Computed values

formula  space group  method  remark  result
Bi2CaF8  I4/mmm, no. 139  DFT (r2SCAN)  -  total magnetic moment 0.00 μB per formula unit
IrRhCoAl3  P4mm  hybrid DFT (HSE06)  another spin order may be lower  net magnetic moment 0.84 μB per formula unit
LiK2AsO4  P212121, no. 19  DFT-PBEsol  -  total spin moment per formula unit 0.00 μB
KNiVO4  R-3  DFT (r2SCAN)  -  net moment per formula unit 0.00 μB
FeCo4Ni2  R3m  DFT-PBEsol  another spin order may be lower  net magnetic moment 10.04 μB/formula unit
PdZnIn  Pnma  DFT (r2SCAN)  -  net magnetic moment 0.00 μB/formula unit
Al3CuMg2  P63/mmc, no. 194  DFT-PBEsol  -  total spin moment 0.00 μB per formula unit
Al3Be2B4  P-3m1, no. 164  DFT (r2SCAN)  -  total magnetization 0.00 μB per formula unit
V2CrCoO8  C2/m, no. 12  PBE+U  another spin order may be lower  total magnetic moment 1.00 μB per formula unit
GaMn4Sr2Si3  Amm2, no. 38  hybrid DFT (HSE06)  another spin order may be lower  magnetic moment 14.47 μB per formula unit
MoNb2O6  P42/mnm, no. 136  r2SCAN+rVV10  -  total spin moment 0.00 μB/formula unit
In8GeTe14  P2221, no. 17  r2SCAN+rVV10  -  total magnetization 0.00 μB per formula unit
Au3Rb3P2  R-3m, no. 166  r2SCAN+rVV10  -  magnetic moment 0.00 μB per formula unit
Al6Ni5Co  P2/m, no. 10  DFT-PBE  -  total spin moment 0.37 μB/formula unit
NaCl-type ThGe  -  DFT (r2SCAN)  -  magnetic moment 0.00 μB/formula unit
HfMnAu6  C2/m  DFT (r2SCAN)  -  net moment per formula unit 4.53 μB
uranium(VI) oxide  P2/m, no. 10  DFT (r2SCAN)  -  total magnetic moment 0.00 μB per formula unit
LiBe4V3N8  P-4  DFT (r2SCAN)  -  total spin moment 0.00 μB/formula unit
Ge4Ir6As4S9  Cmc21  DFT (r2SCAN)  -  total spin moment per formula unit 0.00 μB
LaCr7O12  C2/m  PBE+U  another spin order may be lower  magnetic moment 21.0 μB per formula unit
Zr5Tc  C2/m  DFT (r2SCAN)  -  net magnetic moment 0.00 μB/formula unit
Bi3Mn4As  P-6m2, no. 187  revTPSS  other calculations of this phase find no net moment  magnetic moment 14.06 μB/formula unit
RuRhNi2  P3m1  DFT-PBE  another spin order may be lower  magnetic moment 0.58 μB per formula unit
Sr3GeSe  Pnma, no. 62  DFT (r2SCAN)  -  net magnetic moment 0.00 μB/formula unit
Na3NbSbO14P3  Cc, no. 9  DFT (r2SCAN)  -  magnetic moment 0.00 μB/formula unit
HoGa2  P6/mmm  DFT (r2SCAN)  4f moments left out  total magnetic moment per formula unit 0.00 μB
AuFe3  Pm-3m, no. 221  DFT (r2SCAN)  -  total magnetic moment 8.87 μB per formula unit
CoNaN  P4/nmm, no. 129  DFT (r2SCAN)  -  magnetic moment per formula unit 0.00 μB
Hf2SrBaO6  I-42m, no. 121  DFT (r2SCAN)  -  total magnetic moment per formula unit 0.00 μB
Sm2Te  R-3m, no. 166  hybrid DFT (HSE06)  4f moments left out  total magnetic moment per formula unit 0.21 μB
GeV3OS4  Pm, no. 6  r2SCAN+rVV10  -  total magnetic moment 0.03 μB/formula unit
CoCsTe2  P-1, no. 2  r2SCAN+rVV10  -  total magnetic moment 0.00 μB per formula unit